Formula	Space group	Theory	in-plane electron mass [m₀]	DOS effective mass m_d* of the conduction band [m₀]	Effective density of states at the conduction band edge at 300 K [cm⁻³]	Energy difference between the first and second conduction bands [eV]	Hole mass [m₀]	in-plane hole mass [m₀]
C7H4N3OTl	P-1	r2SCAN+rVV10	3.0	2.7	1.1e+20	0.16	9.2	6.2
C2H6ClCuSe	P21/c	r2SCAN+rVV10	1.7	2.0	7.3e+19	0.09	14	14
MgGeS3	C2/m	r2SCAN+rVV10	0.27	0.67	1.4e+19	0.39	1.4	2.0
Tl2PbSiO4	Pmn21	r2SCAN+rVV10	0.58	2.7	1.1e+20	0.00	1.3	1.1